Cu2HgGeSe2S2 (C2, no. 5) was studied in r²SCAN+rVV10, where its net magnetization equals 0.0 μB per atom.
Within r2SCAN, Pd5Cu2Al (Pbam, no. 55) is found to have a R at λ = 450 nm of 55 %, a R at λ = 550 nm of 58 %, a R at λ = 633 nm of 62 % and a R at λ = 650 nm of 63 %.